Task: estimate the GFN1-xTB (tight binding) result for SnGe₂Si₂ in Cm, No. 8.
Answer: volume of the conventional unit cell 492.8 Å³ and number of formula units Z 4